Calculated properties

formula & space group & functional & elongation of the Wulff shape & flatness of the crystal's equilibrium form & surface area fraction of the dominant form on the equilibrium crystal shape [%] & area-averaged γ of the equilibrium crystal shape (ECS) [J m⁻²] & 5 nm particle formation energy [eV/atom] & sphericity Ψ of the equilibrium particle shape \\
\hline
Y15C19 & P4/mnc & DFT (r2SCAN) & 1.24 & 1 & 41 & 1.356 & -0.303 & 0.94 \\
Zr$_3$BN & Cmcm & DFT (r2SCAN) & 1.06 & 1.063 & 28 & 2.03 & -0.828 & 0.93 \\